First-principles data

zinc aluminum oxide (ZnAl10O16) (R3m) by r²SCAN → upper limit of the energy barrier to polarisation reversal 311 meV atom⁻¹, polar well depth ΔE per atom (upper bound) 161 meV atom⁻¹, energy of the nonpolar reference structure relative to the polar phase 161 meV atom⁻¹
yttrium chromium tungsten oxide (YCrWO6) (Pna2_1) by r2SCAN+U → upper limit of the energy barrier to polarisation reversal 140 meV atom⁻¹, polar well depth ΔE per atom (upper bound) 140 meV atom⁻¹, energy of the nonpolar reference structure relative to the polar phase 140 meV atom⁻¹
aluminum chromium oxide (Al3CrO6) (Pc) by r2SCAN+U → upper limit of the energy barrier to polarisation reversal 217 meV atom⁻¹, polar well depth ΔE per atom (upper bound) 217 meV atom⁻¹, intrinsic coercive field Ec (upper bound) 53.4 MV/cm, energy of the nonpolar reference structure relative to the polar phase 217 meV atom⁻¹
BaGe6N8 (Imm2) by r²SCAN → upper limit of the energy barrier to polarisation reversal 362 meV atom⁻¹, intrinsic coercive field Ec (upper bound) 66.2 MV/cm, energy of the nonpolar reference structure relative to the polar phase 362 meV atom⁻¹